Simulation summary

LiCu2Rh3S6 (R-3)
functional: PET-OMat-S (machine-learned potential)
volume of the conventional unit cell (hexagonal axes): 556.2 Å³
number of formula units Z: 3

B2 RuGa (Pm3̄m)
functional: DFT (r2SCAN)
volume of the conventional unit cell (Z = 1): 26.96 Å³

TlPd₂S₃ (Pmm2)
functional: DFT (r2SCAN)
volume of the conventional unit cell: 263.5 Å³
number of atoms in the cell: 12

VCr₅Si₂ (P4̄m2)
functional: DFT-PBEsol
volume of the conventional unit cell (Z = 1): 90.60 Å³

Cs₃TaCl₇ (P4/mbm)
functional: r²SCAN+rVV10
volume of the conventional unit cell: 716.3 Å³
number of atoms in the cell: 22

L12 Cu₃Au (Pm3̄m)
functional: MS2
volume of the conventional unit cell: 51.04 Å³
number of atoms in the cell: 4
volume per atom: 12.76 Å³

GeSe₂ (Fdd2)
functional: MACE-MPA-0 (machine-learned potential)
volume of the conventional unit cell (Z = 24): 2263 Å³

In₂AlGa₂As₄Sb (Cm)
functional: PET-OMat-S+D3(BJ) (machine-learned potential)
volume of the conventional unit cell: 524.4 Å³
number of formula units Z: 2